crystal	symmetry	method	other spins edge below the valence band top [eV]	other spins edge above the conduction band bottom [eV]
Gd₆BCl₁₂	R3̄	r²SCAN+rVV10	1.14	0.38
Mg₃₀NiCoO₃₂	P4/mmm	r²SCAN+U	0.07	0.44
MgCoMn₃O₈	C2/m	r²SCAN+U	0.55	0.62
RbInPaCl6	P-31c	r²SCAN+rVV10	1.66	0.30
TlPu₃O₉	P1̄	r²SCAN+U	0.66	0.76
C₂₆H₁₆CuN₄O₄	P1̄	r²SCAN+rVV10	0.67	0.02
RbCuAuCl₆	P1	r²SCAN+U+rVV10	0.11	0.31
KInPuCl₅	P1̄	r²SCAN+U	0.60	1.55
Na₂LiTiF₆	P2₁/c	r²SCAN+U	4.58	0.65
Li₂EuHfF₈	I4̄	r2SCAN meta-GGA	6.97	0.00
CrSbI₆	C2	r²SCAN+U+rVV10	0.12	1.59
In₃CrCl₆	R3̄c	r²SCAN+U+rVV10	0.00	1.17
Pb₆AmF₁₅	R3m	r2SCAN meta-GGA	1.65	2.54
MnV₅I₁₂	C2/m	r²SCAN+U+rVV10	0.74	0.07